Calculated properties

Formula; Symmetry; Method; Remark; Result
ordered ZnS0.2Te0.8; R3m; MACE-MPA-0 (machine-learned potential); -; "unit cell volume (hexagonal axes) 839.0 Å³; number of atoms in the cell 30"
ordered Ge0.125Si0.875; P3m1; WC; -; "unit-cell volume 164.9 Å³; number of atoms in the cell 8"
CrFeAl10; P312; DFT (r2SCAN); -; conventional cell volume (12 atoms) 176.4 Å³
δ-Al3Ni2; P-3m1; EAM (force field); -; "unit cell volume (5 atoms) 78.66 Å³; volume per atom 15.73 Å³"
Ti4Pt5Al; P4/mmm; PET-OMat-S (machine-learned potential); -; unit-cell volume (Z = 1) 153.3 Å³
RbZn4As3; R-3m; r²SCAN+rVV10; -; "unit cell volume (hexagonal axes) 531.4 Å³; number of atoms in the cell 24"
Sr8Te3SeH8; C2/m; DFT-PBEsol; -; cell volume (Z = 2) 849.5 Å³
SnBr4; P21/c; r²SCAN+D3(BJ); -; "unit cell volume (20 atoms) 727.0 Å³; volume per atom 36.35 Å³"
MnPd4Pt4; I4/mmm; DFT (r2SCAN); -; "volume of the unit cell 270.4 Å³; number of atoms in the cell 18"
LiBeAl2Sb3; P63; DFT (r2SCAN); -; "conventional cell volume 1012 Å³; number of atoms in the cell 42"
CsSc(SeO3)2; Pnma; revPBE; it relaxed far from the starting structure; "unit cell volume 787.2 Å³; number of formula units Z 4; volume per atom 19.68 Å³"
In5GaN3Sb3; P3m1; MACE-MPA-0 (machine-learned potential); -; "volume of the unit cell 268.2 Å³; number of formula units Z 1"
Ta2W3C5; Amm2; DFT (r2SCAN); -; "cell volume 216.4 Å³; number of atoms in the cell 20"
CoPtFe6; P-6m2; PET-OMat-S (machine-learned potential); not the ground state; "conventional cell volume 94.35 Å³; number of formula units Z 1; volume per atom 11.79 Å³"
Li8SO3; Pm-3m; AM05; -; unit cell volume (12 atoms) 118.5 Å³
Rb8PbBr7; P-43m; r²SCAN+rVV10; -; "cell volume V (Z = 4) 2604 Å³; volume per atom 40.68 Å³"
TiSi; Cmmm; RPBE; -; "unit cell volume 59.49 Å³; number of atoms in the cell 4; volume per atom 14.87 Å³"
Ag2CuNTe4; P-421m; DFT (LDA); -; "volume of the conventional unit cell 384.4 Å³; number of formula units Z 2"
CdGa2Se4; P-42m; DFT-PBEsol; -; "volume of the unit cell 177.0 Å³; number of atoms in the cell 7"
Na2LiFeF6; P21/c; PBE+U; -; "volume of the unit cell 235.0 Å³; number of formula units Z 2"
Pb3SiGe2Sn2; Fmm2; PET-OMAD-S (machine-learned potential); -; "unit cell volume 1017 Å³; number of formula units Z 4"
ZrNbRuN3; P6322; MACE-MPA-0 (machine-learned potential); -; "cell volume V 131.4 Å³; number of atoms in the cell 12"
CSi7; Cm; DFT-PBE; -; "unit-cell volume (16 atoms) 280.9 Å³; volume per atom 17.56 Å³"
Nb5In2; C2/m; MACE-MPA-0 (machine-learned potential); -; "volume of the unit cell 267.8 Å³; number of formula units Z 2; volume per atom 19.13 Å³"
BaUS3; Pnma; DFT (r2SCAN); -; "unit cell volume 569.6 Å³; number of formula units Z 4; volume per atom 28.48 Å³"
CaSrTi2O6; P4mm; rigid-ion Morse (force field); doubtful; "volume of the conventional unit cell 117.3 Å³; number of atoms in the cell 10"
W2FeSn; I4/mmm; DFT (r2SCAN); -; conventional cell volume (Z = 24) 1716 Å³
ZrTe3; P21/m; r²SCAN+D4; -; unit-cell volume (Z = 2) 239.1 Å³
Eu2CuAl4Ge2; I4/mmm; DFT (r2SCAN); -; conventional cell volume (18 atoms) 358.4 Å³
PtCu2Ga; P4/mmm; DFT (r2SCAN); -; "unit cell volume 52.54 Å³; number of atoms in the cell 4"
Cd2PbHgSTe3; Pm; DFT-PBEsol; -; cell volume (8 atoms) 275.3 Å³
BeNbOsGa; F-43m; hybrid DFT (HSE06); -; "volume of the unit cell 221.4 Å³; number of atoms in the cell 16"